a film of Cr3Mn on a-SiO2 was studied in r²SCAN (remark: a learned potential made the glass), where its effective work function equals 3.933 eV and its work function of the parted electrode equals 4.091 eV.